DFT results

crystal; space group; theory; formation energy from the elements [eV/atom]
Sr2ZnSn2OS6; P-42_1m; HSE06, corrected for spin-orbit coupling; -1.3